First-principles data

* Ga6NP3As2 (#6): MACE-MPA-0+D3(BJ) (machine-learned potential) Debye temperature ΘD from the average sound velocity 353.8 K
* ZrAg2F6 (#136): DFT (r2SCAN) (remark: has imaginary modes) high-frequency dielectric constant 2.46, ionic dielectric constant 5.48, RI 1.57, optical birefringence 0.025, sub-bandgap reflectance 0.049, αel 11.8 Å³ per formula unit